Simulation summary

| Formula | Symmetry | Functional | Result |
|---|---|---|---|
| TaNbO5 | Pmn21 | PET-MAD-S 1.6 (machine-learned potential) | volume of the conventional unit cell (Z = 2) 194.5 Å³ |
| In$_2$Ag$_4$Au$_3$ | C2/m | r²SCAN | cell volume V 328.6 Å³; number of formula units Z 2 |
| VCoO$_4$ | Cmcm | r2SCAN+U | unit cell volume 255.4 Å³; number of atoms in the cell 24 |
| Pt$_2$BaLi$_2$Cs | P4/nmm | r2SCAN+rVV10 | volume of the unit cell (12 atoms) 300.7 Å³ |